Simulation summary

r2SCAN+SOC run on francium yttrium telluride (FrYTe2) (P63/mmc, No. 194) finished: unit cell volume (8 atoms) = 324.7 Å³, volume per atom = 40.58 Å³